Crystal; Symmetry; Theory; Remark; Net moment [μB/formula unit]
RaHfSe3; P63/mmc; r2SCAN+rVV10; -; 0.00
tantalum cobalt boride TaCo2B3; P6/mmm, #191; r²SCAN; -; 0.00
Na2Li2NiCo2W2O11; C2, #5; r2SCAN+U; the magnetic order is undecided; 2.0
erbium technetium silicide ErTcSi; Pnma, #62; r²SCAN; 4f moments left out; 0.00